Calculated properties

r2SCAN predicts that SrAl2NF5 [Immm] has a magnetic moment of 0.00 μB per atom. r2SCAN+U+rVV10 predicts that CsTiBr4 [Cmcm] has a density of 4.03 g/cm³ and an energy above competing phases of 101 meV/atom.